Simulation summary

We ran LDA on TaTiW2 (space group P42/mmc) (remark: doubtful: it includes the strain energy of another functional's geometry) and found that its energy per atom referenced to the Fm-3m atomic arrangement is 12.63 meV/atom.